DFT results

* HfZrSe4 [P2/m]: rev-vdW-DF2 volume of the unit cell (6 atoms) 150.1 Å³
* orthorhombic ZnCd5S4Se2 [Pmm2, no. 25]: vdW-DF volume of the unit cell (Z = 1) 325.7 Å³
* monoclinic magnesium vanadium fluoride (MgV2F6) [P2, no. 3]: DFT-PBE volume of the unit cell (18 atoms) 216.5 Å³
* tetragonal rubidium copper carbide (RbCuC2) [P4_2/mmc, no. 131]: WC volume of the unit cell 194.3 Å³, number of atoms in the cell 8
* rhombohedral magnesium neptunium oxide (Mg3NpO6) [R-3, no. 148]: DFT-r2SCAN volume of the unit cell (hexagonal axes) 714.0 Å³, number of formula units Z 6, volume per atom 11.90 Å³
* orthorhombic La-Ni-Cu-Ga compound LaNiCu2Ga [Imm2, no. 44]: DFT-r2SCAN volume of the unit cell 171.5 Å³, number of atoms in the cell 10
* tetragonal zirconium silver hydride (Zr5Ag2H8) [I4/mmm, no. 139]: DFT-PBEsol volume of the unit cell 324.6 Å³, number of atoms in the cell 30, volume per atom 10.82 Å³
* hexagonal cesium magnesium bromide (CsMgBr3) [P6_3/mmc, no. 194]: DFT-PBE volume of the unit cell 345.4 Å³, number of atoms in the cell 10
* hexagonal CuY3SiSe7 [P6_3, no. 173]: DFT-r2SCAN volume of the unit cell (24 atoms) 555.4 Å³
* Pd [Fm-3m]: DFT (LDA) volume of the unit cell (4 atoms) 56.62 Å³
* A15 V3Pt [Pm-3n]: DFT-PBEsol volume of the unit cell 107.5 Å³, number of atoms in the cell 8
* Zr4IrBi2 [I4/mcm]: DFT-r2SCAN volume of the unit cell 674.2 Å³, number of formula units Z 4, volume per atom 24.08 Å³
* monoclinic ruthenium iron phosphide (RuFeP4) [P2/m, no. 10]: SevenNet-0 (machine-learned potential) volume of the unit cell (6 atoms) 82.76 Å³
* monoclinic barium selenide (BaSe2) [C2/c, no. 15]: r²SCAN+rVV10 volume of the unit cell 395.6 Å³, number of atoms in the cell 12
* Co [Im-3m]: DFT-PBEsol volume of the unit cell (2 atoms) 21.38 Å³, volume per atom 10.69 Å³
* orthorhombic CH3Cl3Sn [Pnma, no. 62]: PET-MAD-S 1.6+D3(BJ) (machine-learned potential) volume of the unit cell (Z = 4) 617.8 Å³
* triclinic C16H4Cl4As4 [P-1, no. 2]: rVV10 volume of the unit cell (Z = 1) 425.5 Å³
* trigonal Au-In-Sn compound Au9In2Sn [P-3m1, no. 164]: WC volume of the unit cell 218.2 Å³, number of atoms in the cell 12
* trigonal In4Se3S [P3m1, no. 156]: PET-OMAD-S+D3(BJ) (machine-learned potential) volume of the unit cell 213.2 Å³, number of formula units Z 1
* rhombohedral GeSbTe3 [R-3, no. 148]: optB88-vdW volume of the unit cell (hexagonal axes, 30 atoms) 1000 Å³, volume per atom 33.34 Å³
* trigonal ZrBaAs2O8 [P-3m1, no. 164]: DFT-r2SCAN volume of the unit cell 196.2 Å³, number of atoms in the cell 12
* tetragonal lanthanum gallium oxide (LaGaO3) [P4/mbm, no. 127]: DFT-r2SCAN volume of the unit cell (10 atoms) 117.5 Å³, volume per atom 11.75 Å³
* LaAu3C3 [P2/m]: DFT-r2SCAN volume of the unit cell (14 atoms) 268.9 Å³, volume per atom 19.21 Å³
* tetragonal Sr-Pb-Bi compound SrPb2Bi [P4/mmm, no. 123]: OFR2 volume of the unit cell (4 atoms) 123.1 Å³